Simulation summary

r²SCAN+rVV10 run on CdGeI4 (space group #12) finished: conventional cell volume = 428.6 Å³, number of atoms in the cell = 12
PBE+D4 run on Al2PSb (space group #31) finished: conventional cell volume = 194.3 Å³, number of formula units Z = 2, volume per atom = 24.29 Å³
SevenNet-0 (machine-learned potential) run on alpha-Bi2O3 finished: conventional cell volume (20 atoms) = 342.6 Å³, volume per atom = 17.13 Å³
PET-OMAD-S (machine-learned potential) run on CaAl2Se3S (space group #37) finished: conventional cell volume (Z = 4) = 662.9 Å³
r2SCAN run on BaSi2O5 (space group Cmce) finished: conventional cell volume (Z = 8) = 715.5 Å³
PET-OMat-S+D3(BJ) (machine-learned potential) run on Mg4W3TeO16 (space group C2) finished: conventional cell volume (48 atoms) = 537.7 Å³
PET-OMat-S (machine-learned potential) run on InGaAlAs3 (space group #8) finished: conventional cell volume (Z = 2) = 305.9 Å³
r2SCAN run on AuGaSe2 (space group R-3m) finished: conventional cell volume (hexagonal axes, 12 atoms) = 284.4 Å³
r²SCAN+rVV10 run on Hf3Ge3N8 (space group #146) finished: conventional cell volume (hexagonal axes) = 553.3 Å³, number of atoms in the cell = 42
LDA run on Sc2ZrO5 (space group #2) finished: conventional cell volume = 359.7 Å³, number of atoms in the cell = 32, volume per atom = 11.24 Å³
r2SCAN run on Y3CuGeSe7 (space group #173) finished: conventional cell volume = 564.2 Å³, number of formula units Z = 2
r2SCAN run on Ti2Ni7 (space group #12) finished: conventional cell volume = 204.5 Å³, number of atoms in the cell = 18
r2SCAN run on BaMgAu2 (space group #166) finished: conventional cell volume (hexagonal axes, 12 atoms) = 323.6 Å³
PBE run on HfCO4 (space group #9) finished: conventional cell volume = 353.3 Å³, number of atoms in the cell = 24
HSE06 run on Be2CuGaTe4 (space group I-42m) finished: conventional cell volume (16 atoms) = 397.5 Å³, volume per atom = 24.84 Å³
r2SCAN run on Be2Cd3SSe4 (space group #44) finished: conventional cell volume (20 atoms) = 459.7 Å³
PBEsol run on HfTiSi2O8 (space group #71) finished: conventional cell volume = 231.2 Å³, number of formula units Z = 2
PET-OMat-S (machine-learned potential) run on W2PN3 (space group #8) finished: conventional cell volume (Z = 2) = 134.5 Å³, volume per atom = 11.21 Å³
rev-vdW-DF2 run on alpha-BeI2 (space group #72) finished: conventional cell volume = 402.9 Å³, number of formula units Z = 4
GFN1-xTB (tight binding) run on GeSi5C6 (space group #157) finished: conventional cell volume = 137.6 Å³, number of formula units Z = 1, volume per atom = 11.47 Å³
LDA run on IrPb (space group Cmcm) finished: conventional cell volume = 162.8 Å³, number of atoms in the cell = 8
PET-OMat-S (machine-learned potential) run on Ga3AsN2 (space group #36) finished: conventional cell volume (Z = 4) = 358.4 Å³, volume per atom = 14.93 Å³
PBEsol run on MgZn2Te3 (space group #156) finished: conventional cell volume (Z = 1) = 178.0 Å³
PBEsol run on KSrBi2O6 (space group #26) finished: conventional cell volume (Z = 2) = 300.0 Å³, volume per atom = 15.00 Å³
PBEsol run on wurtzite HgS finished: conventional cell volume = 101.4 Å³, number of atoms in the cell = 4
PBE+U run on Lu3Eu2Si3 (space group #193) finished: conventional cell volume (Z = 2) = 409.9 Å³
r2SCAN run on Ta2Ru3Al (space group #123) finished: conventional cell volume = 89.53 Å³, number of atoms in the cell = 6
r2SCAN run on Cs2La2SSe3 (space group P3m1) finished: conventional cell volume (8 atoms) = 283.7 Å³
vdW-DF3-opt2 run on Ga3Mo2S7 (space group P-6) finished: conventional cell volume = 493.2 Å³, number of formula units Z = 2
r2SCAN run on Ba6Rh2Ag (space group #162) finished: conventional cell volume (9 atoms) = 403.3 Å³, volume per atom = 44.81 Å³
r2SCAN run on Ag2Au9Sn (space group #123) finished: conventional cell volume (12 atoms) = 215.4 Å³, volume per atom = 17.95 Å³
r²SCAN+rVV10 run on AcSiI (space group #164) finished: conventional cell volume (6 atoms) = 198.4 Å³, volume per atom = 33.06 Å³